First-principles data

| formula | space group | system | theory | remark | result |
|---|---|---|---|---|---|
| ordered CdSe0.5S0.5 | No. 65 | - | r2SCAN+D4 | - | highest zone-center phonon frequency of the computed cell 297.7 cm^-1; alloy formation enthalpy from the P42/mnm parent compounds CdS and CdSe 2.384 meV atom⁻¹ |
| MnCr2Se4 | P-1 | -1% biaxial strain in the (001) plane | DFT-r2SCAN | doubtful | highest zone-center phonon frequency of the computed cell 290.9 cm^-1; maximum spin magnetic moment on a single atom 4.387 Bohr magnetons; strain energy 1.637 meV atom⁻¹; direction-averaged in-plane stress σip (positive for tension) -1.328 GPa |
| lutetium oxide fluoride (LuOF) | No. 166 | - | DFT-r2SCAN | - | highest zone-center phonon frequency of the computed cell 585.9 cm^-1 |
| SrTlGaP2 | C2/m | - | DFT-r2SCAN | - | highest zone-center phonon frequency of the computed cell 312.2 cm^-1; alloy formation enthalpy from the R-3m parent compounds SrGa2P2 and SrTl2P2 -6.055 meV atom⁻¹ |
| AlO3Sb | No. 160 | - | r2SCAN+D3(BJ) | - | highest zone-center phonon frequency of the computed cell 779.6 cm^-1 |
| ordered SnS0.4Se0.6 | No. 71 | - | PET-OMat-S (machine-learned potential) | - | highest zone-center phonon frequency of the computed cell 179.1 cm^-1 |
| O8SSeTe2 | No. 8 | - | SevenNet-0 (machine-learned potential) | - | highest zone-center phonon frequency of the computed cell 841.7 cm^-1 |
| Pb4S3Te | Cmmm | - | DFT-PBEsol | - | highest zone-center phonon frequency of the computed cell 201.6 cm^-1 |
| Cu2GeS2Te | No. 8 | - | MACE-MPA-0 (machine-learned potential) | - | highest zone-center phonon frequency of the computed cell 298.6 cm^-1 |